PBEsol gives trigonal RbKCu₂Se₂ (space group P3̄m1) a conventional cell volume (6 atoms) of 147.0 Å³.